Calculated properties

Task: estimate the r2SCAN+rVV10 with HSE06 band edges result for the orthorhombic CsO(010)/rhombohedral Al2O3(0001) interface, coincidence cell 2.
Answer: VBO (CsO − Al2O3) 2.68 eV and CBO (CsO − Al2O3) -2.29 eV

Q: What does DFT-r2SCAN give for Cd substituting for Nb in NbPt2 in Immm (1 in 9)?
A: The average DOS within approximately ±0.4 eV of the Fermi level is 0.580 states/eV per atom.

Q: What does r2SCAN+rVV10 give for amorphous Si51Li33B16 oxide (remark: a learned potential made the glass; this method failed its lab check; its conductivities tend to be low)?
A: The 100 K thermal conductivity by the Allen-Feldman (AF) method is 0.422 W/m-K, the 150 K thermal conductivity by the Allen-Feldman (AF) method is 0.598 W/m-K, the 200 K thermal conductivity by the Allen-Feldman (AF) method is 0.723 W/m-K, the 250 K thermal conductivity by the Allen-Feldman (AF) method is 0.814 W/m-K, the 400 K thermal conductivity by the Allen-Feldman (AF) method is 0.974 W/m-K and the 500 K thermal conductivity by the Allen-Feldman (AF) method is 1.03 W/m-K.

Q: What does DFT-r2SCAN give for La8Al2Sn in Immm?
A: The CIELAB lightness is 83, the a* value is 1, the b* is 2 and the C* (CIELAB color) is 2.

Q: What does DFT-r2SCAN give for TlBSe3 in Cc?
A: The energy spacing of the two uppermost valence bands is 0.52 eV.

Task: estimate the DFT-r2SCAN result for ZnSnAsP in I212121 (remark: signs depend on the cell's orientation).
Answer: piezoelectric charge coefficient d14 -1.3 pC/N, piezoelectric charge coefficient d25 -1.4 pC/N and piezoelectric charge coefficient d36 -0.9 pC/N

Task: estimate the DFT-PBEsol result for PdGa3 in Cmcm (remark: doubtful: it relaxed to a cell whose proportions differ from the given one's by over 8%).
Answer: softest optical mode frequency at q = 0 (negative if unstable) 42.70 cm⁻¹

Task: estimate the DFT-r2SCAN result for Ca(OH)Cl in P63mc.
Answer: electron–LO-phonon coupling constant α_e 2.42, binding energy of the electron polaron 117 meV, polaron effective mass m*_p (electron) 0.68 m0, valence-band Fröhlich constant 5.91 and average longitudinal optical (LO) phonon energy 47 meV